ThCu2 [P6/mmm] / rVV10 / unit cell volume (3 atoms): 59.76 Å³ / volume per atom: 19.92 Å³
HfReSe2Te2 [P-6m2] / r2SCAN+rVV10 / unit cell volume: 151.8 Å³ / number of formula units Z: 1
InAlO3 [R3c] / PBEsol / unit cell volume (hexagonal axes, 30 atoms): 306.1 Å³
C15 Laves phase TaV2 / HSE06 / unit cell volume: 353.8 Å³ / number of atoms in the cell: 24
ordered Mg0.6Cd0.2Hg0.2Se0.2Te0.8 [Cm] / HSE06 / unit cell volume: 658.9 Å³ / number of atoms in the cell: 20
Mg2ZnO3 [Immm] / WC / unit cell volume: 127.2 Å³ / number of atoms in the cell: 12
Mg3Se2S [P-3m1] / r²SCAN / unit cell volume (6 atoms): 117.1 Å³
antifluorite Rb2S / AM05 / unit cell volume (12 atoms): 468.5 Å³ / volume per atom: 39.04 Å³
Hf2ZrTi2N5 [Imm2] / PBE / unit cell volume: 221.4 Å³ / number of formula units Z: 2
ZnCdHgO3 [P1] / HSE06 / unit cell volume: 180.5 Å³ / number of atoms in the cell: 12
ZnN2F2 [C2/m] / vdW-DF2 / unit cell volume (10 atoms): 148.0 Å³
Sc2Rh4ZnCd [P4/mmm] / PET-MAD-S 1.6 (machine-learned potential) / unit cell volume: 123.9 Å³ / number of formula units Z: 1
CaMg3Hg4 [Im-3m] / r²SCAN / unit cell volume: 354.7 Å³ / number of formula units Z: 2
Zr2InC [R3m] / AM05 / unit cell volume (hexagonal axes, Z = 3): 214.8 Å³
Cs2MgTe2 [P42/mcm] / r2SCAN+rVV10 / unit cell volume (10 atoms): 437.7 Å³ / volume per atom: 43.77 Å³
CaPAsO6 [P312] / PBEsol / unit cell volume (Z = 1): 97.86 Å³